{"formula": "In2NSc2", "sg": "R-3m", "xc": "r2SCAN", "nearest neighbours (Sc–N) [Å]": 2.24, "nearest neighbours (In–In) [Å]": 2.81}
{"formula": "CdF6Pt", "sg": "R-3", "xc": "HSE06", "computed band gap [eV]": 4.35}